Q: What does GGA-PBEsol give for InZn2Y3 (P4/mmm, No. 123)?
A: The unit cell volume (6 atoms) is 138.1 Å³ and the volume per atom is 23.02 Å³.

Q: What does r²SCAN give for Be14Co3Lu2 (R-3m, No. 166)?
A: The cell volume V (hexagonal axes, Z = 3) is 583.1 Å³.

Task: estimate the GGA-PBEsol result for Sc5IrNi4 (P4/mmm).
Answer: cell volume V 154.4 Å³, number of formula units Z 1 and volume per atom 15.44 Å³

Task: estimate the LDA result for Ir3Si2 (P-3m1, No. 164).
Answer: volume of the conventional unit cell (Z = 1) 69.73 Å³

Q: What does r²SCAN+rVV10 give for KLiWO4 (P63)?
A: The conventional cell volume is 236.7 Å³ and the number of formula units Z is 2.

Q: What does CHGNet 0.3.0 (machine-learned potential) give for MoTa4Zr (Amm2, No. 38)?
A: The unit-cell volume (Z = 2) is 223.3 Å³.

Q: What does r²SCAN give for Co4LaCaGe4 (P4/mmm, No. 123)?
A: The unit cell volume (Z = 1) is 168.3 Å³.

Task: estimate the r²SCAN result for Co8Nb3Sc (R3m, No. 160).
Answer: cell volume (hexagonal axes) 450.4 Å³, number of formula units Z 3 and volume per atom 12.51 Å³

Task: estimate the r²SCAN result for RbBO2 (R-3m, No. 166).
Answer: unit cell volume (hexagonal axes, 12 atoms) 263.2 Å³

Task: estimate the r²SCAN result for Os2B3 (P63/mmc, No. 194).
Answer: cell volume (Z = 2) 95.61 Å³

Task: estimate the MACE-MPA-0 (machine-learned potential) result for ordered In0.75Ga0.25AlO3 (R3, No. 146).
Answer: volume of the conventional unit cell (hexagonal axes) 616.8 Å³ and number of atoms in the cell 60

Task: estimate the LDA result for Sn3HfSSe7 (P3m1, No. 156).
Answer: volume of the unit cell (12 atoms) 288.7 Å³

Q: What does rev-vdW-DF2 give for Li2TeS (Cm, No. 8)?
A: The conventional cell volume is 183.1 Å³ and the number of formula units Z is 2.

Q: What does r²SCAN give for ZrHf2C2 (C2/m, No. 12)?
A: The volume of the conventional unit cell (Z = 4) is 304.0 Å³.

Q: What does optB88-vdW give for La2Rh (R-3m)?
A: The cell volume (hexagonal axes, 9 atoms) is 292.4 Å³.

Task: estimate the r²SCAN+rVV10 result for Zr3N2 (R3m, No. 160).
Answer: unit cell volume (hexagonal axes) 217.6 Å³ and number of atoms in the cell 15

Q: What does r²SCAN give for FeYC (P42/mmc, No. 131)?
A: The cell volume (6 atoms) is 95.82 Å³.

Task: estimate the r²SCAN result for ordered Mg0.6Hg0.4 (P4/mbm, No. 127).
Answer: unit cell volume 216.5 Å³ and number of atoms in the cell 10

Q: What does EAM (force field) give for Cu2AgMg (I4/mmm, No. 139)?
A: The cell volume V is 127.7 Å³ and the number of atoms in the cell is 8.

Q: What does r²SCAN+U give for MoGaO2 (P2/c, No. 13)?
A: The unit cell volume (Z = 2) is 107.0 Å³ and the volume per atom is 13.37 Å³.

Q: What does LDA give for Ge2Ga2S5 (P-3m1, No. 164)?
A: The volume of the unit cell (9 atoms) is 163.8 Å³.

Task: estimate the r²SCAN result for BiMg2CaN (P4/mmm, No. 123).
Answer: unit cell volume 95.70 Å³ and number of formula units Z 1

Task: estimate the LDA result for MgCuAg2 (Pmm2, No. 25).
Answer: unit cell volume 60.81 Å³, number of formula units Z 1 and volume per atom 15.20 Å³

Q: What does GGA-PBEsol give for AgBaBr6 (R-3m, No. 166)?
A: The unit cell volume (hexagonal axes, Z = 3) is 726.7 Å³.